Calculated properties

At the HSE06 hybrid DFT level, the (10-1) surface of YSc₃O₆ (yttrium scandium oxide) (P2₁/m) (2 O termination above Y, from the bulk band edges) shows a surface EA of 1.64 eV.

According to HSE06 hybrid DFT, the (100) surface of BaSn2S4 (Pnma) (ending in SnS over 2 S, from the bulk band edges) has a surface EA of 3.59 eV.

At the DFT-LDA level, a thin (11-20)-oriented layer of KScSe₂ (potassium scandium selenide) (about 14 Å thick (on the ordered crystal's own axes), with Ag for the outermost K) shows an EA of 4.41 eV.

According to r2SCAN meta-GGA, the (10-14) surface of dolomite C₂CaMgO₆ (R-3) (O termination above O and CaMgC₂O₂, from the bulk band edges) has a surface EA of 1.12 eV.

According to r²SCAN+SOC, the (100) surface of Au₅BiS₄ (gold bismuth sulfide) (P-1) (12.1 Å film) has a surface EA of 4.98 eV.

According to HSE06 hybrid DFT, the (31-1) surface of Sr₂Mn₂SnO₈ (strontium manganese tin oxide) (C2/m) (2 O termination above Mn, from the bulk band edges) has a surface EA of 3.34 eV.

At the r²SCAN+rVV10 level, the (001) surface of MgCd3Te4 (Amm2) (ending in half a plane of MgCd over 2 Te, from the bulk band edges) shows a surface EA of 4.41 eV.

According to HSE06 hybrid DFT, the (110) surface of Gd₃Al₅O₁₂ (gadolinium aluminum oxide) (Ia-3d) (a half-occupied layer of Al termination above O, from the bulk band edges) has a surface EA of 2.02 eV.